Computed values

FeAlO2Cl2 (space group No. 25) | HSE06 | magnitude of the largest Fe magnetic moment within atomic spheres: 3.91 Bohr magnetons | magnitude of the largest Cl magnetic moment within atomic spheres: 0.19 Bohr magnetons | magnitude of the largest O magnetic moment within atomic spheres: 0.18 Bohr magnetons